r2SCAN+rVV10 predicts that PdAuBi6 in R-3 has a hyperbolic spectral bandwidth Δ(ħω) of 0.00 eV and a mean imaginary dielectric constant ε₂ due to interband transitions at wavelengths of 800 to 2500 nm of 78.
r²SCAN predicts that Sc3Cu2Cd in P4/mmm has a hyperbolic spectral bandwidth Δ(ħω) of 0.00 eV and a mean imaginary dielectric constant ε₂ due to interband transitions at wavelengths of 800 to 2500 nm of 17.
r²SCAN predicts that Sc5Rh6Au in Immm has a hyperbolic spectral bandwidth Δ(ħω) of 0.00 eV and a mean imaginary dielectric constant ε₂ due to interband transitions at wavelengths of 800 to 2500 nm of 39.
r²SCAN gives Ge2KPt in Cmcm, orthorhombic a hyperbolic spectral bandwidth Δ(ħω) of 0.00 eV and a mean imaginary dielectric constant ε₂ due to interband transitions at wavelengths of 800 to 2500 nm of 20.
r²SCAN predicts that Mg2Rh3P in R-3m has a hyperbolic spectral bandwidth Δ(ħω) of 0.00 eV and a mean imaginary dielectric constant ε₂ due to interband transitions at wavelengths of 800 to 2500 nm of 33.
r²SCAN predicts that Sc2Mg2Pd3 in R-3m has a hyperbolic spectral bandwidth Δ(ħω) of 0.00 eV and a mean imaginary dielectric constant ε₂ due to interband transitions at wavelengths of 800 to 2500 nm of 34.
r²SCAN gives Au3RuY4 in P4/mmm, tetragonal a hyperbolic spectral bandwidth Δ(ħω) of 0.00 eV and a mean imaginary dielectric constant ε₂ due to interband transitions at wavelengths of 800 to 2500 nm of 27.
r2SCAN+rVV10 gives Hg3S2Tl4 in C2/m, monoclinic a hyperbolic spectral bandwidth Δ(ħω) of 0.00 eV and a mean imaginary dielectric constant ε₂ due to interband transitions at wavelengths of 800 to 2500 nm of 6.3.
r²SCAN predicts that Ti2VB6 in P6/mmm has a hyperbolic spectral bandwidth Δ(ħω) of 0.00 eV and a mean imaginary dielectric constant ε₂ due to interband transitions at wavelengths of 800 to 2500 nm of 24.
r²SCAN gives La2Rh9Sr in R-3m, rhombohedral a hyperbolic spectral bandwidth Δ(ħω) of 0.00 eV and a mean imaginary dielectric constant ε₂ due to interband transitions at wavelengths of 800 to 2500 nm of 53.
r²SCAN gives Ca2Rh5Si2Sn in P4/mbm, tetragonal a hyperbolic spectral bandwidth Δ(ħω) of 0.00 eV and a mean imaginary dielectric constant ε₂ due to interband transitions at wavelengths of 800 to 2500 nm of 30.
r²SCAN gives Al6GaZn in P4/mmm, tetragonal a hyperbolic spectral bandwidth Δ(ħω) of 0.00 eV and a mean imaginary dielectric constant ε₂ due to interband transitions at wavelengths of 800 to 2500 nm of 59.